{"compound": "C32H30O8S2", "space_group": "P-1", "system": "at 1.5 GPa", "method": "vdW-DF-cx", "remark": "doubtful", "electron band mass [m_0]": 3.80}
{"compound": "C7H5BrClNO2", "space_group": "P1", "method": "r2SCAN+rVV10", "electron band mass [m_0]": 5.30}
{"compound": "La2InSbO7", "space_group": "Imma", "method": "r2SCAN", "electron band mass [m_0]": 0.40}
{"compound": "C12H13F3N2O4", "space_group": "P21, No. 4", "method": "r2SCAN+rVV10", "electron band mass [m_0]": 7.50}
{"compound": "Pb4 S1 Se2 Te1", "space_group": "R3m, No. 160", "method": "PBEsol", "remark": "doubtful: the gap is so narrow that the bands may be inverted", "electron band mass [m_0]": 0.11}
{"compound": "NaEuPS4", "space_group": "P21/m", "method": "r2SCAN", "electron band mass [m_0]": 0.91}
{"compound": "Cu2Al2SeSTe2", "space_group": "C2", "method": "LDA", "electron band mass [m_0]": 0.16}
{"compound": "CsLaIn2Br6", "space_group": "R3", "method": "r2SCAN+rVV10", "electron band mass [m_0]": 33.00}